First-principles data

GaAlNAs [P3m1, no. 156] was studied in GGA-PBE, where its cell volume equals 66.35 Å³, its number of atoms in the cell equals 4 and its volume per atom equals 16.59 Å³.

cubic RbZnF3 was studied in AFQMC, where its cell volume (5 atoms) equals 69.12 Å³.

Within GGA-PBEsol, Sc3GaAl2N6 [Cm, no. 8] (remark: doubtful: it relaxed to a cell whose proportions differ from the given one's by over 8%) is found to have a cell volume of 298.0 Å³, a number of formula units Z of 2 and a volume per atom of 12.41 Å³.

Within r2SCAN+rVV10, Ru2VO7 [P42/mmc, no. 131] is found to have a cell volume (20 atoms) of 235.6 Å³.

Within r²SCAN, W2Ir3Ru3 [P-3m1, no. 164] is found to have a cell volume (Z = 2) of 227.5 Å³ and a volume per atom of 14.22 Å³.

InGaAsBi [P-4m2, no. 115] was studied in r²SCAN, where its cell volume (8 atoms) equals 241.2 Å³.

KHF2 [R-3m, no. 166] was studied in GGA-PBEsol, where its cell volume (hexagonal axes, 12 atoms) equals 204.3 Å³.

AlGaMgO4 [R3m, no. 160] was studied in DFT-LDA, where its cell volume (hexagonal axes, Z = 3) equals 213.7 Å³ and its volume per atom equals 10.18 Å³.

GaIn2 [P-3m1, no. 164] was studied in PW91, where its cell volume (3 atoms) equals 74.22 Å³.

Within r²SCAN, BaIrGa2 [P63/mmc, no. 194] is found to have a cell volume (8 atoms) of 189.6 Å³.

Within r²SCAN, CsCl-type MgTb is found to have a cell volume of 54.62 Å³, a number of atoms in the cell of 2 and a volume per atom of 27.31 Å³.

Within GGA-PBEsol, NbTiN2 [P-3m1, no. 164] is found to have a cell volume of 40.85 Å³ and a number of atoms in the cell of 4.

Within DFT-LDA, GdNi [Cmcm] is found to have a cell volume of 149.3 Å³, a number of atoms in the cell of 8 and a volume per atom of 18.66 Å³.

Within r2SCAN+rVV10, Ag3InHfO5 [P31m, no. 157] is found to have a cell volume of 879.0 Å³, a number of atoms in the cell of 60 and a volume per atom of 14.65 Å³.

Within MACE-MPA-0 (machine-learned potential), Zr2As [P4/nmm, no. 129] is found to have a cell volume (6 atoms) of 115.6 Å³.

Nb3Ru [Fm-3m, no. 225] was studied in r²SCAN, where its cell volume (16 atoms) equals 266.0 Å³.

monoclinic CrS was studied in r²SCAN, where its cell volume (Z = 4) equals 133.4 Å³ and its volume per atom equals 16.68 Å³.

Within GGA-PBEsol, FeAu3Cu [C2/c, no. 15] is found to have a cell volume (Z = 4) of 299.7 Å³.

Within PET-OMat-S (machine-learned potential), antiperovskite Cr3NAs is found to have a cell volume of 225.2 Å³ and a number of atoms in the cell of 20.

TeSe [P1] was studied in optB86b-vdW, where its cell volume equals 173.3 Å³ and its number of formula units Z equals 3.

Within GGA-PBEsol, VMnAl2 [Imm2] is found to have a cell volume of 100.8 Å³, a number of atoms in the cell of 8 and a volume per atom of 12.60 Å³.

Within HSE, LaN2 [Fm-3m, no. 225] is found to have a cell volume of 195.7 Å³ and a number of atoms in the cell of 12.

Within HSE, As2O5 [P21/c, no. 14] is found to have a cell volume of 320.3 Å³ and a number of atoms in the cell of 28.

Cs2CdS2 [Ibam, no. 72] was studied in r²SCAN, where its cell volume (20 atoms) equals 705.6 Å³.